DFT results

Calculations on Al5GeP4 (No. 160) with r2SCAN meta-GGA yield a magnetic moment of 0.00 μB/formula unit. Calculations on In3MnNi2O9 (Cmcm) with r2SCAN meta-GGA (remark: another spin order may be lower) yield a magnetic moment of 6.0 μB/formula unit. With PBEsol+SOC, we obtain for Cr2PdTe6 (No. 162) (remark: other calculations of this phase find no net moment) a magnetic moment of 5.05 μB/formula unit. Calculations on Sc4Hf2C5 (No. 12) with r2SCAN meta-GGA yield a magnetic moment of 0.00 μB/formula unit. With r2SCAN+rVV10, we obtain for Li7CuGa8S16 (No. 81) a magnetic moment of 0.00 μB/formula unit. Calculations on MgNi2Cl6 (No. 12) with r2SCAN+rVV10 (remark: other calculations of this phase find no net moment) yield a magnetic moment of 4.00 μB/formula unit. With r2SCAN+rVV10, we obtain for NiSc2RuTe2 (No. 122) a magnetic moment of 0.00 μB/formula unit. Calculations on Ga2Sb2Te5 (No. 164) with r2SCAN+rVV10 yield a magnetic moment of 0.00 μB/formula unit.